Computed values

CsCuBrCl (Cmcm) was studied in r2SCAN+rVV10 shifted to the HSE06 gap, where its lowest photon energy with direct absorption coefficient α$_{dir}$ ≥ 1 μm⁻¹ equals 3.45 eV, its theoretical onset–gap separation (E$_{onset}$ − E$_{gap}$) equals 0.09 eV, its lowest photon energy with direct absorption coefficient α$_{dir}$ ≥ 10 μm⁻¹ equals 4.72 eV, its direct contribution to the absorption coefficient at 589 nm equals 0.00 per μm and its ideal PCE at 0.5 μm absorber thickness (direct transitions only) equals 1.5 %. Within r2SCAN meta-GGA, tetragonal Ge2 In1 La2 (P4/mbm, tetragonal) (remark: metallic, and in good metals electrons carry most of the heat) is found to have a κ$_{e}$ (Wiedemann–Franz, 300 K) of 12 W/mK, a K/μ of 1.75, a longitudinal speed of sound of 4.00 km/s, a transverse sound velocity of 2.28 km/s, a Debye sound velocity v$_{D}$ of 2.53 km/s, a Debye temperature θ$_{D}$ of 253 K and a κ$_{min}$ of 0.53 W/mK. Within DFT (PBEsol), tetragonal Ca1 Ge1 N1 (P4/nmm, tetragonal) (uniaxial [001] strain of +3%) is found to have a softest optical mode frequency at q = 0 (negative if unstable) of 116.8 1/cm. Within r2SCAN+U, triclinic Ca1 Fe2 O14 P4 (P$\bar{1}$, triclinic) is found to have an E above hull of 0.0 meV atom⁻¹ and a crystallographic density D$_{x}$ of 3.29 g/cc. Within r2SCAN with HSE06's shift, a-Ge$_{40}$As$_{6}$Te$_{54}$ (remark: a learned potential made the glass) is found to have a refractive index at 1550 nm of 4.648. Within r2SCAN meta-GGA, the monoclinic Ga5 P3 Te3(101) surface (Cm, monoclinic) is found to have a surface formation energy of 0.53 J/m2. Within BEEF-vdW, Sc2SnN3 (Immm) is found to have a density of states within about 0.2 eV of the Fermi energy of 0.220 states/eV per atom. Within r2SCAN meta-GGA, the (201) surface of TiTa2ON4 (Pmma) is found to have a surface formation energy of 1.18 J/m2. Measurements on FeF2 (P42/mnm) find an ordered moment of 4 μB (for Fe, 23 K). rutile-type FeF$_{2}$ was studied in AM05, where its Fe spin moment equals 3.35 Bohr magnetons. A hydrogen interstitial in monoclinic As1 S2 (P2$_{1}$, monoclinic) was studied in r2SCAN+rVV10 with HSE06 band edges (remark: further charges may be stable), where its (+1/−1) CTL above the VBM equals 1.35 eV and its (+1/−1) CTL below the CBM equals 0.71 eV. the VH$_{2}$ (110)/Pb$_{2}$OClF (001) interface was studied in r2SCAN+rVV10 with HSE06 band edges (remark: this method failed a lab check: a barrier's change between two metals on one substrate), where its Schottky barrier Φ$_{n}$ equals 0.41 eV and its Schottky barrier Φ$_{p}$ equals 2.93 eV. Within r2SCAN meta-GGA, ZnCr5S8 (I-4m2) is found to have a J$_{s}$ of 0.74 T.